compound  symmetry  theory  result
SnOS  Pm  r2SCAN+rVV10  unit-cell volume 215.2 Å³; number of formula units Z 4; volume per atom 17.93 Å³
Al2As3In  I-4m2, No. 119  PBEsol  unit cell volume (Z = 2) 294.6 Å³
Ba2ZnGa  P4/mmm  mBEEF  volume of the unit cell 135.5 Å³; number of formula units Z 1; volume per atom 33.88 Å³
Ge4TeSe3  R-3m  rVV10  unit cell volume (hexagonal axes, 48 atoms) 1278 Å³
B2O6PbSn  R-3, No. 148  r2SCAN  unit cell volume (hexagonal axes) 363.7 Å³; number of atoms in the cell 30; volume per atom 12.12 Å³
NaLa2TlSe4  P2/m  HSE06  unit-cell volume (8 atoms) 247.0 Å³
Ga5NiPdSr  Imm2, No. 44  PBEsol  volume of the unit cell 282.7 Å³; number of formula units Z 2
Au2ClSb  R3m, No. 160  PBEsol+D4  unit cell volume (hexagonal axes) 290.4 Å³; number of formula units Z 3
Ag4CGeS6  Cm, No. 8  PBE  volume of the unit cell (24 atoms) 582.1 Å³
AsLiMnTa  F-43m, No. 216  r2SCAN  unit-cell volume 202.7 Å³; number of atoms in the cell 16
Ba8CdO24Sb6Sn  I-4m2, No. 119  r2SCAN+rVV10  cell volume V 1176 Å³; number of atoms in the cell 80
BaO3Ta  Pm-3m, No. 221  AM05  volume of the unit cell (5 atoms) 67.50 Å³
CaMn2O4  Pbcm  AM05  volume of the unit cell 300.2 Å³; number of formula units Z 4; volume per atom 10.72 Å³
GeO5PaRb  C2/c, No. 15  r2SCAN  unit cell volume 539.5 Å³; number of atoms in the cell 32; volume per atom 16.86 Å³
Lu2PdZn  Fm-3m  r2SCAN  cell volume 325.1 Å³; number of formula units Z 4; volume per atom 20.32 Å³
Ge5Mn12  R32, No. 155  r2SCAN  unit cell volume (hexagonal axes, 51 atoms) 763.5 Å³